Calculated properties

The 99Ru Mössbauer spectrum of Sr6CoRu2O12 (C2/m) was studied in r2SCAN meta-GGA, where its Ru IS vs. Ru metal equals 0.01 mm/s, its Ru Mössbauer quadrupole coupling constant e²qQ equals 0.12 mm/s, its EFG Vzz (Ru) equals 1.51 ×10²¹ V/m² and its EFG asymmetry parameter η at the Ru site equals 0.17.
La12Ni6Ge (Im-3) was studied in r2SCAN meta-GGA, where its crystallographic density Dx equals 6.64 g/cm³.
the Co-Ag-Cu compound CoAgCu₃ (R3m, No. 160) was studied in DFT (PBEsol), where its formation energy per atom equals 0.19 eV per atom.
AgAl₂O₆As (C2/c, No. 15) was studied in r2SCAN meta-GGA, where its E above hull equals 70 meV atom⁻¹, its atomization energy per atom equals 5.10 eV per atom and its crystallographic density Dx equals 4.39 g/cm³.
the W-Mo compound WMo₅ (Cmmm, No. 65) was studied in r2SCAN meta-GGA, where its DOS at EF equals 0.52 per eV per atom.
Within DFT (PBEsol), cobalt distannide (CoSn₂) (Fm3̄m, No. 225) (-0.5% biaxial strain in the (001) plane) is found to have a min. optical phonon freq. at Γ (imag. as negative) of 143.6 1/cm.
the Ag-Au-In compound Ag₈AuIn₂ (C2/m, No. 12) was studied in r2SCAN meta-GGA, where its unscreened intraband plasma energy equals 7.29 eV, its minimum unscreened plasma energy over polarizations equals 7.08 eV, its plasmonic FOM (−Re ε/Im ε) at 633 nm equals 1.7, its absorptance averaged over the solar spectrum in the opaque limit equals 17 %, its light transmittance τv of a 10 nm layer equals 33 % and its width of the hyperbolic region equals 0.00 eV.
Within HSE06 hybrid DFT, a nitrogen dopant on a carbon site (next to 2 Hf, 1 Mo and 3 Zr) in hafnium zirconium molybdenum carbide (HfZr₂MoC₄) (P1̄, No. 2) (1 in 16) is found to have a substitution energy E_sub of -1.80 eV.
Within r2SCAN+U, Ca2AlMoO5 (Cc) is found to have a shear modulus of 53.4 GPa, an elastic modulus of 141 GPa, a transverse contraction ratio of 0.32, a crystallographic density Dx of 4.06 g/cm³, an inverse volume compressibility of 130 GPa and a universal anisotropy factor AU of 1.0.
Within r2SCAN meta-GGA, monoclinic double perovskite MnSr₂TeO₆ is found to have a calculated Eg of 1.11 eV.
Nd₄O₄Se₃ (Amm2, No. 38) (at 600 K) was studied in r2SCAN meta-GGA, where its median free path of the heat carriers equals 9.3 nm, its median phonon group velocity (heat-carrying modes) equals 2.3 km s⁻¹ and its median relaxation time of heat-carrying phonons equals 4.6 ps.
LaPO4 (I41/amd) was studied in r2SCAN meta-GGA, where its ab-plane effective electron mass equals 11 m0 and its electron mass parallel to the c-axis equals 7.8 m0.
crystalline WC on an a-Al₂O₃ substrate, interfacial oxygen 4.5 nm⁻² was studied in r2SCAN meta-GGA (remark: a learned potential made the glass), where its work function of the separated electrode equals 6.078 eV.
CsTl₃Se₂O₆ (P3̄, No. 147) was studied in r2SCAN meta-GGA, where its E(VB) − E(VB−1) equals 0.73 eV.
Ca5LaIn4 (P4/mmm) was studied in r2SCAN meta-GGA, where its DOS at EF equals 0.68 per eV per atom.
the V-Ir-Zn compound VIr₂Zn (P4/mmm, No. 123) (-2% biaxial strain in the (001) plane) was studied in AM05, where its DOS near EF (about ±0.2 eV) equals 0.793 states/eV per atom, its mean magnitude of the group velocity on the Fermi surface equals 4.945 10⁵ m/s, its energy relative to the unstrained structure equals 9.132 meV atom⁻¹ and its mean in-plane stress (negative in compression) equals -5.203 GPa.
BaInBO₃F₂ (P6₃/m, No. 176) was studied in r2SCAN meta-GGA, where its electron occupation of the 5p subshell per barium atom equals 5.9, its mean energy of the filled barium 5p states measured from the valence band edge equals -9.99 eV, its electron occupation of the 5s subshell per indium atom equals 0.5, its mean energy of the filled indium 5s states measured from the valence band edge equals -4.90 eV, its electron occupation of the 5p subshell per indium atom equals 0.7 and its mean energy of the filled indium 5p states measured from the valence band edge equals -3.35 eV.
La2Cu3Ga4Al (P-4m2) was studied in r2SCAN meta-GGA, where its electron occupation of the 5d subshell per lanthanum atom equals 2.2, its normalized first moment of the occupied La 5d projected density of states about EF equals -2.28 eV, its electron occupation of the 4f subshell per lanthanum atom equals 0.2, its normalized first moment of the occupied La 4f projected density of states about EF equals -1.69 eV, its electron occupation of the 3d subshell per copper atom equals 9.7 and its normalized first moment of the occupied Cu 3d projected density of states about EF equals -3.24 eV.
zirconium palladium telluride (ZrPd₉Te₂) (P4/mmm, No. 123) was studied in r2SCAN meta-GGA, where its ε″ (interband, 3 eV) equals 13 and its ε″ (interband, 5 eV) equals 8.3.
Within r2SCAN meta-GGA, the Zr-Ir-Ga compound Zr₂IrGa₈ (P4/mmm, No. 123) is found to have a ρλ product along the least favorable axis of 24.5 ×10⁻¹⁶ Ω m².
C₁₇H₁₂N₂O (P1̄, No. 2) was studied in HSE06 hybrid DFT, where its calculated Eg equals 2.64 eV.
Within r2SCAN+U, potassium calcium uranium oxide (K₃Ca₂UO₆) (C2/m, No. 12) is found to have an average on-site force constant of K of 53 N/m, an average on-site force constant of Ca of 141 N/m, an average on-site force constant of U of 497 N/m and an average on-site force constant of O of 126 N/m.
Within AMSET without the carriers' screening of phonons (r2SCAN's bands fitted to HSE06's, with spin-orbit coupling), copper gold aluminum telluride (CuAuAl₂Te₄) (I4̄, No. 82) (temperature: 300, bands: hse06, carriers: electrons, doping: 19) is found to have a Seebeck coefficient calculated with AMSET at room temperature and an electron concentration of 10¹⁹ cm⁻³ of -98 μV K⁻¹.
the W-Mo compound W₅Mo (P4/mmm, No. 123) was studied in HSE06 hybrid DFT, where its DOS near EF (about ±0.4 eV) equals 0.344 states/eV per atom.
Within HSE06 hybrid DFT, W2IrCuAl2 (F222) is found to have a calculated Eg of 0.00 eV.
Within HISS, an arsenic dopant on a germanium site (8-fold site) in yttrium nickel tin germanide (Y₄Ni₂SnGe₄) (P1̄, No. 2) (1 in 12) is found to have a DOS near EF (about ±0.4 eV) of 0.289 states/eV per atom.
amorphous Ta–Ge–Al–O (17.9 at.% Ta, 9.6 at.% Ge, 3.4 at.% Al and 69.1 at.% O) was studied in r2SCAN+rVV10 (remark: a learned potential made the glass), where its κ_min (Cahill-Pohl, 300 K) equals 0.80 W m-1 K-1, its high-T Cahill-Watson-Pohl minimum thermal conductivity equals 0.87 W m-1 K-1, its longitudinal wave velocity equals 4.19 km s⁻¹ and its transverse sound velocity vt equals 2.37 km s⁻¹.
Within r2SCAN meta-GGA, nickel aluminum arsenide (Ni₁₂Al₃As) (P4/mmm, No. 123) is found to have a mean Bader effective charge QB of Ni of -0.50 e, a mean Bader effective charge QB of Al of 2.05 e and a mean Bader effective charge QB of As of -0.16 e.
lanthanum nickel gold germanide (La₂NiAu₃Ge₄) (P4̄m2, No. 115) was studied in r2SCAN meta-GGA, where its EFG Vzz (La) equals 4.43 ×10²¹ V/m², its EFG asymmetry parameter η at the La site equals 0.17, its magnitude of CQ(La) equals 22.0 MHz, its highest-frequency La NQR line equals 4.71 MHz, its EFG Vzz (Ni) equals -0.60 ×10²¹ V/m² and its EFG asymmetry parameter η at the Ni site equals 0.00.
the K-Cd-Pb compound K₂CdPb (Cmcm, No. 63) was studied in HSE06 + SOC, where its thermoelectric power of the undoped crystal at room temperature with density-of-states scattering equals -496 μV K⁻¹, its thermoelectric power of the undoped crystal at 600 K with density-of-states scattering equals -302 μV K⁻¹ and its thermoelectric power of the undoped crystal at 900 K with density-of-states scattering equals -234 μV K⁻¹.
amorphous Ta93Lu7 oxide was studied in r2SCAN+rVV10 (remark: a learned potential made the glass), where its isochoric specific heat capacity from harmonic phonons at 500 K equals 0.343 J g⁻¹ K⁻¹ and its isochoric specific heat capacity from harmonic phonons at 600 K equals 0.356 J g⁻¹ K⁻¹.
Within r2SCAN meta-GGA, Ba₂Si₅N₈ (Pmn2₁, No. 31) is found to have a crystallographic density Dx of 4.63 g/cm³, an energy above the lowest-energy combination of other phases of -18 meV atom⁻¹ and an atomization energy per atom of 5.74 eV per atom.